Computed values

Crystal & Space group & Functional & Remark & Result \\
\hline
cubic PbTiO3 & Pm-3m & CHGNet 0.3.0 (machine-learned potential) & - & cell volume V 62.82 Å³; number of atoms in the cell 5 \\
C15 MgCu$_2$ & - & MS2 & - & cell volume V 334.6 Å³; number of atoms in the cell 24 \\
Zr$_3$Mo$_3$C$_2$N$_4$ & #156 & optB86b-vdW & - & cell volume V 136.2 Å³; number of formula units Z 1 \\
SrIrIn & #62 & DFT-PBEsol & - & cell volume V (12 atoms) 277.4 Å³; volume per atom 23.12 Å³ \\
Ag$_2$HgGeSe$_4$ & #121 & hybrid DFT (HSE06) & - & cell volume V (Z = 2) 428.3 Å³; volume per atom 26.77 Å³ \\
SrPt$_2$SiAl & #119 & hybrid DFT (HSE06) & - & cell volume V (Z = 2) 193.4 Å³; volume per atom 19.34 Å³ \\
RuFe$_3$C$_4$ & #146 & PET-OMat-S (machine-learned potential) & - & cell volume V (hexagonal axes, Z = 3) 213.1 Å³ \\
Al$_3$BAs$_3$P & #8 & PET-MAD-S 1.6 (machine-learned potential) & - & cell volume V 317.2 Å³; number of formula units Z 2 \\
rhombohedral bismuth & - & rSCAN & - & cell volume V (hexagonal axes, 6 atoms) 220.8 Å³ \\
AgGa$_3$Cr$_8$Se$_{16}$ & #115 & DFT (r2SCAN) & - & cell volume V (Z = 1) 604.0 Å³ \\
InTiO2 & C2/m & DFT-PBEsol & - & cell volume V (8 atoms) 114.2 Å³ \\
AlB$_2$N$_3$ & #42 & rev-vdW-DF2 & - & cell volume V (Z = 4) 241.5 Å³ \\
C$_{10}$H$_{14}$O$_4$Pt & #2 & HSE06+D3(BJ) & - & cell volume V 270.3 Å³; number of formula units Z 1 \\
YSbBr$_6$ & #162 & HSE06+D3 & - & cell volume V 270.6 Å³; number of formula units Z 1 \\
orthorhombic BaCu$_2$Se$_2$ & - & r2SCAN+rVV10 & - & cell volume V 425.8 Å³; number of atoms in the cell 20 \\
Ni$_3$Al$_4$ & #12 & DFT (LDA) & - & cell volume V (Z = 2) 188.7 Å³ \\
TbFe2Si2 & I4/mmm & DFT (r2SCAN) & - & cell volume V (10 atoms) 156.5 Å³ \\
Ge3Si3N8 & Imm2 & DFT-PBE & - & cell volume V 260.8 Å³; number of formula units Z 2 \\
ScGaN$_2$ & #166 & DFT-PBEsol & - & cell volume V (hexagonal axes) 123.2 Å³; number of formula units Z 3; volume per atom 10.26 Å³ \\
L12-ordered CrPt$_3$ & - & rVV10 & - & cell volume V 61.84 Å³; number of atoms in the cell 4; volume per atom 15.46 Å³ \\
Ga$_2$AlAs$_2$Sb & #8 & PET-OMat-S (machine-learned potential) & - & cell volume V (Z = 2) 308.3 Å³ \\
Ti4Co3 & R-3 & DFT (r2SCAN) & doubtful & cell volume V (hexagonal axes) 579.4 Å³; number of atoms in the cell 42 \\
In10AlGaN12 & I-42m & PET-OMat-S (machine-learned potential) & - & cell volume V (48 atoms) 728.9 Å³ \\
HfV2N & Cmmm & DFT-PBEsol & - & cell volume V (Z = 2) 102.6 Å³; volume per atom 12.83 Å³ \\